According to r2SCAN+rVV10, vacancy-ordered double perovskite cesium hafnium bromide has an average volume per atom of 35 Å3/atom. According to DFT-r2SCAN, AuGa₄ (space group Im3̄m, cubic) has an average volume per atom of 22 Å3/atom.